Calculated properties

trigonal LiAg$_2$Al$_3$Te$_6$ (lithium silver aluminum telluride) (space group #157)
functional: DFT-r2SCAN
volume of the unit cell: 323.3 Å³
number of formula units Z: 1

WO2IBr (space group Cc)
functional: r²SCAN+rVV10
volume of the unit cell: 465.8 Å³
number of atoms in the cell: 20

rhombohedral Al$_5$As$_2$P$_3$ (space group #160)
functional: r²SCAN+D4
volume of the unit cell (hexagonal axes): 638.1 Å³
number of atoms in the cell: 30

tetragonal HfO$_{12}$Sr$_4$TiZr$_2$ (space group #83)
functional: MACE-MPA-0 (machine-learned potential)
volume of the unit cell (20 atoms): 275.1 Å³